Simulation summary

r²SCAN+rVV10 run on cubic scandium monosulfide (100)/fcc copper(111) interface, lattice match 4 finished: interfacial work of separation = 1.60 J m⁻², shortest interatomic distance across the interface = 2.56 Å, ΔΦ (ScS relative to Cu) = -2.16 eV
r²SCAN+rVV10 run on orthorhombic antimony trisulfide (100)/c-BN(110) interface finished: interfacial work of separation = 0.37 J m⁻², shortest interatomic distance across the interface = 2.10 Å, dipole potential step across the interface = -0.69 eV
r²SCAN+rVV10 run on tetragonal InGaAs2(100) [zincblende (110)]/cubic lead telluride (110) interface, lattice match 3 finished: interfacial work of separation = 0.463 J m⁻², shortest interatomic distance across the interface = 2.65 Å, dipole potential step across the interface = 0.354 eV
r²SCAN+rVV10 run on cubic lanthanum monosulfide (100)/tetragonal Hf3Te2(001) interface finished: interfacial work of separation = 0.826 J m⁻², shortest interatomic distance across the interface = 3.21 Å, ΔΦ (LaS relative to Hf3Te2) = -2.01 eV
r²SCAN+rVV10 run on I-42d MgSiAs2(101) on F-43m InP(110) finished: interfacial work of separation = 0.966 J m⁻², shortest interatomic distance across the interface = 2.42 Å, dipole potential step across the interface = -0.162 eV
r²SCAN+rVV10 run on fcc gold(100)/hexagonal lanthanum fluoride selenide (10-10) interface (remark: this method failed a lab check: work of separation) finished: interfacial work of separation = 0.396 J m⁻²
r²SCAN+rVV10 run on CuAu(101)/FeB-type titanium monosilicide (210) stack finished: interfacial work of separation = 2.59 J m⁻², effective work of adhesion min(W_sep, 2γ_metal) = 2.59 J m⁻², angle of contact = 33 degrees, interlayer distance at the interface = 1.80 Å
r²SCAN+rVV10 run on half-Heusler niobium iron antimonide (110)/hexagonal silicon nitride (11-20) interface finished: interfacial work of separation = 2.23 J m⁻², shortest interatomic distance across the interface = 1.88 Å, dipole potential step across the interface = -3.38 eV
r²SCAN+rVV10 run on Cc Cu2GeS3(010) on F-43m AlP(110) finished: interfacial work of separation = 1.89 J m⁻², shortest interatomic distance across the interface = 2.25 Å, dipole potential step across the interface = 0.395 eV
r²SCAN+rVV10 run on cubic germanium telluride (110)/tetragonal hafnium oxide (001) interface, lattice match 2 finished: interfacial work of separation = 0.324 J m⁻², shortest interatomic distance across the interface = 2.38 Å, dipole potential step across the interface = -0.0381 eV
r²SCAN+rVV10 run on rutile iridium oxide (100)/orthorhombic calcium titanate (001) interface (remark: this method failed a lab check: work of separation) finished: interfacial work of separation = 2.45 J m⁻²
r²SCAN+rVV10 run on hexagonal tantalum diboride (0001)/L21 Co2FeAl(111) interface finished: interfacial work of separation = 4.93 J m⁻², shortest interatomic distance across the interface = 2.28 Å, ΔΦ (TaB2 relative to Co2FeAl) = 0.90 eV
r²SCAN+rVV10 run on P41212 SiO2(101) on R-3m Ba3P2O8(0001) finished: interfacial work of separation = 0.380 J m⁻², shortest interatomic distance across the interface = 2.60 Å, dipole potential step across the interface = 2.61 eV
r²SCAN+rVV10 run on cubic tantalum carbide (100)/cubic aluminum arsenide (110) interface (remark: this method failed a lab check: work of separation) finished: interfacial work of separation = 0.90 J m⁻²
r²SCAN+rVV10 run on cubic magnesium ditelluride (110)/cubic gallium arsenide (110) interface finished: interfacial work of separation = 0.72 J m⁻², shortest interatomic distance across the interface = 2.68 Å, dipole potential step across the interface = -0.12 eV
r²SCAN+rVV10 run on cubic SiGe(110)/orthorhombic germanium selenide (001) interface finished: interfacial work of separation = 1.09 J m⁻², shortest interatomic distance across the interface = 2.37 Å, dipole potential step across the interface = 0.49 eV